| crystal | symmetry | theory | cell volume [Å³] | number of atoms in the cell | volume per atom [Å³] |
|---|---|---|---|---|---|
| In5AlP4As2 | Cm | PBEsol | 607.9 | 24 | 25.33 |